Q: What does r2SCAN+rVV10 give for Yb2CdSe4 in Fd-3m?
A: The DOS at E_F is 0.52 per eV per atom.